Q: What does DFT-r2SCAN give for Nb₄N₅ (No. 87)?
A: The SC gap is 3.6 meV, the superconducting gap spread is 75 %, the λL is 70 nm, the coherence length ξ is 14 nm, the renormalized Sommerfeld coefficient γ0(1 + λep) is 13 mJ/(K² mol of formula units) and the Fermi-level density of states g(EF) summed over spin is 0.19 per eV per atom.

Q: What does r²SCAN+rVV10 give for Ta2RuTe4 (P-1)?
A: The elastic tensor component C45 is 3.7 GPa, the elastic tensor component C46 is 2.0 GPa and the elastic tensor component C56 is 0.1 GPa.

Q: What does r²SCAN+rVV10 give for Pnma Cs2S(100) on P63mc GaN(11-20)?
A: The interface separation energy is 0.590 J/m², the shortest nearest-neighbour distance across the interface is 2.35 Å and the dipole-induced potential shift at the interface is -3.04 eV.

Task: estimate the HSE06 + spin-orbit coupling result for electron carriers in Ag₂S (No. 63).
Answer: highest power factor normalised by the relaxation time at room temperature 9.6 ×10¹⁰ W/(m K² s), highest power factor normalised by the relaxation time at 600 K 35 ×10¹⁰ W/(m K² s) and highest power factor normalised by the relaxation time at 900 K 68 ×10¹⁰ W/(m K² s)

Task: estimate the DFT-r2SCAN result for the Ge 3d XPS peak of SrMnGe (No. 129) (reference: germanium, in space group 227).
Answer: EB referred to the valence-band maximum (VBM) 28.24 eV, ΔBE -1.12 eV, initial-state contribution to the core-level shift -1.01 eV and screening contribution to the core-level shift -0.11 eV

Q: What does DFT-r2SCAN give for the 99Ru Mössbauer parameters of Ba₂NiRuGa₆ (No. 166)?
A: The Ru IS vs. Ru metal is -0.36 mm/s, the eQV_zz(Ru) is -0.10 mm/s, the Vzz(Ru) is -1.35 ×10²¹ V/m² and the asymmetry parameter η of the Ru EFG tensor is 0.00.

Task: estimate the DFT-r2SCAN result for Ca₂AlSbO₆ (No. 14) (T = 300 K).
Answer: phonon frequency below which 50% of the heat is carried 89 cm-1 and phonon frequency below which 90% of the heat is carried 265 cm-1

Task: estimate the DFT-r2SCAN result for Zr₂Fe₂Al (No. 65).
Answer: CIELAB lightness L* 81, a* value -2, CIE 1976 b* coordinate 5 and C* value in CIELAB color space 5

Q: What does DFT-r2SCAN give for CuPdP₂O₇ (No. 15) (T = 600 K)?
A: The intragranular κ_lat along the a axis (grain size 100 nm) is 2.5 W m-1 K-1, the intragrain lattice thermal conductivity along b for a grain size of 100 nm is 1.6 W m-1 K-1 and the phonon thermal conductivity in the c direction inside one 100 nm grain is 2.1 W m-1 K-1.

Q: What does DFT-r2SCAN give for MnPt₁₂Zn₃ (No. 123)?
A: The volume is 15 A^3/atom.

Task: estimate the DFT-r2SCAN result for Y₂CoIrGa₄ (No. 38).
Answer: shortest Co–Ga bond length 2.48 Å, Ga–Ga nearest-neighbor distance 2.52 Å, shortest Ir–Ga bond length 2.57 Å, shortest Y–Ir bond length 2.87 Å and shortest Y–Co bond length 2.90 Å

Q: What does DFT-r2SCAN give for Cs₃RbCd₂Ge₂ (No. 6)?
A: The volume is 41 A^3/atom.

Task: estimate the HISS result for K₃Ta₂BiO₉ (No. 164) (+1.5% (0001) biaxial strain).
Answer: calculated lowest direct band-gap energy E_dir 4.319 eV, strain energy per atom 6.541 meV per atom and mean in-plane normal stress in the tension-positive convention 5.341 GPa

Q: What does DFT-HSE06 give for Hf4Ta4MnRu7 (P-43m)?
A: The calculated bandgap is 0.0 eV.

Task: estimate the DFT-r2SCAN result for SrRuO3 (Pnma).
Answer: ρ 6.48 g cm⁻³
As measured, it has a density of 6518 kg/m³, or 6.518 g/cm³ (orthorhombic perovskite).

Task: estimate the DFT-r2SCAN result for Sr₂GaSn₃ (No. 25).
Answer: ρλ product along the least favorable axis 30.1 ×10⁻¹⁶ Ω m²